First-principles data

When La3Bi5O12 (I-43m, No. 217) is calculated with r²SCAN, the bulk modulus B_0 is 56 GPa.
When a β-Al1.25In0.25Ga0.5O3/β-Al1.25Ga0.75O3 heterostructure, strained to β-Al1.25Ga0.75O3 (001) is calculated with a dielectric-dependent hybrid+SOC (remark: this method failed a lab check: barrier for holes), the valence band offset E_v(β-Al1.25In0.25Ga0.5O3) − E_v(β-Al1.25Ga0.75O3) is 0.055 eV.
When a neutral hydrogen vacancy in a sheet of H3OBr (35-atom cell, μ_i = μ_i(pure element)) is calculated with MS-B86bl (remark: doubtful: it includes the strain energy of another functional's geometry), the formation energy is 1.93 eV.
We ran r²SCAN on Al2SiSe (I-42d, No. 122) and found that its E_form is -0.37 eV per atom.
When Cs2Co3S4 (Ibam, No. 72) is calculated with r²SCAN, the isochoric specific heat capacity (298 K) is 0.365 J/(g K).
When Ga2SiS5 (P2, No. 3) is calculated with r2SCAN+rVV10, the magnetic moment is 0.00 μB/atom.
We ran r2SCAN+rVV10 on BaGd2Te4 (Pnma, No. 62) and found that its vibrational free energy F_vib at T = 50 K is 16 meV/atom, its vibrational free energy F_vib at T = 100 K is 8 meV/atom, its vibrational free energy F_vib at T = 200 K is -24 meV/atom, its vibrational free energy F_vib at T = 298 K is -67 meV/atom, its vibrational free energy F_vib at T = 600 K is -245 meV/atom and its vibrational free energy F_vib at T = 1000 K is -540 meV/atom.
We ran r2SCAN+U on a randomly mixed alloy of NiTi0.75Mn0.25O3 (R-3, No. 148) and found that its average magnitude of the local Ni spin moment (atomic spheres) is 1.68 μ_B, its average magnitude of the local Mn spin moment (atomic spheres) is 2.54 μ_B and its average magnitude of the local O spin moment (atomic spheres) is 0.06 μ_B.
We ran HSE on interstitial Bi in Bi12SnO20 (I23) and found that its (+1/+3) defect level above the top of the valence band is 2.64 eV and its (+1/+3) defect level below the bottom of the conduction band is 0.88 eV.
We ran r²SCAN on Li10AuN3 (P-6m2, No. 187) and found that its number of 5d electrons per gold atom in filled states is 9.9, its VBM-referenced center of mass of the occupied Au 5d partial DOS is -3.24 eV, its number of 2p electrons per nitrogen atom in filled states is 4.9 and its VBM-referenced center of mass of the occupied N 2p partial DOS is -0.80 eV.
We ran HSEsol on Sr2TlTaO6 (Fm-3m, No. 225) and found that its mean atomic volume is 13.9 Å^3/atom.
We ran r2SCAN+rVV10 on C13H14N4O5 (P-1, No. 2) and found that its valence-band hole effective mass at an angle of 14° to c is 6.6 m_e and its hole effective mass at 23° from the a axis is 42 m_e.
We ran r2SCAN+rVV10 on K2SiP2 (Ibam, No. 72) (T = 300 K) and found that its 100 × F_cubic/F_harmonic at classical thermal displacements is 20, its four-phonon share of heat-carrying phonon scattering in per cent is 10 and its Wigner coherence term as a percentage of total κ_L is 6.
When La2NpTaN6 (P21/c, No. 14) is calculated with r²SCAN, the E_form is -1.44 eV per atom.
We ran r²SCAN on HfSnAs2 (P-6m2) and found that its Hf 5d partial density of states at the Fermi level per eV per Hf atom is 0.29, its Sn 5s partial density of states at the Fermi level per eV per Sn atom is 0.045, its Sn 5p partial density of states at the Fermi level per eV per Sn atom is 0.063, its As 4s partial density of states at the Fermi level per eV per As atom is 0.010 and its As 4p partial density of states at the Fermi level per eV per As atom is 0.11.
We ran r²SCAN on Ti3Rh4Au (R-3m, No. 166) and found that its modulus of elasticity in shear is 28.4 GPa, its tensile modulus is 81.6 GPa, its Poisson's ratio (μ) is 0.43, its volumetric mass density is 10.5 g/cm³, its bulk modulus B is 208 GPa and its universal anisotropy index A^U is 30.
When CdAl2Te4 (I-42m, No. 121) is calculated with r²SCAN, the magnetic moment is 0.00 μB/atom.
We ran BEEF-vdW on Rh3NiGa2 (P-3m1, No. 164) and found that its electronic DOS in a window of about ±0.2 eV centered on the Fermi energy is 0.814 states/eV per atom, its spin polarisation near the Fermi level is -46.11 % and its highest spin moment of any atom is 0.725 μ_B.
We ran r2SCAN+rVV10 shifted to the HSE06 gap on C17H19Co (P21) and found that its direct optical absorption onset E_onset at 1 μm⁻¹ is 3.52 eV, its calculated absorption onset energy minus bandgap is 0.03 eV, its direct optical absorption onset E_onset at 10 μm⁻¹ is 4.19 eV, its direct optical absorption coefficient α at λ = 589 nm is 0.00 per μm and its ideal PCE at 0.5 μm absorber thickness (direct transitions only) is 0.7 %.
When the CaNi3 (01-12) surface (R-3m, No. 166) (terminated by 3 Ni, with Ca beneath) is calculated with r²SCAN, the m_loc of the uppermost Ni sites is 0.61 μ_B.
When tetragonal CsO2 is calculated with r2SCAN+D3(BJ), the calculated E_gap is 0.00 eV.
When Y5Si3 on Ge(111) is calculated with r2SCAN with HSE06 band edges, the n-type Schottky barrier is 0.37 eV and the p-type Schottky barrier is 0.28 eV.
When NpGeBr6 (C2/m, No. 12) is calculated with r2SCAN+rVV10, the magnetic moment is 0.00 μB/atom.
We ran r2SCAN+U on MnHfV2O6 (P1) and found that its magnetic moment is 0.10 μB/atom.